{"compound": "Ag3TeI", "space_group": "Cc, monoclinic", "method": "r²SCAN with spin-orbit coupling", "proportion of conduction band edge spin polarization along one axis, r2SCAN meta-GGA [%]": 71, "r²SCAN spin-splitting energy ΔE at the CBM [meV]": 37, "r²SCAN VB-edge uniaxial spin fraction [%]": 100, "r²SCAN spin-splitting energy ΔE at the VBM [meV]": 227, "r²SCAN conduction-band-edge Rashba constant [eV Å]": 0.69}
{"compound": "Na3YBi2", "space_group": "Pmn21", "method": "r²SCAN with spin-orbit coupling", "proportion of conduction band edge spin polarization along one axis, r2SCAN meta-GGA [%]": 100, "r²SCAN spin-splitting energy ΔE at the CBM [meV]": 7, "r²SCAN VB-edge uniaxial spin fraction [%]": 71, "r²SCAN spin-splitting energy ΔE at the VBM [meV]": 1, "r²SCAN conduction-band-edge Rashba constant [eV Å]": 0.45}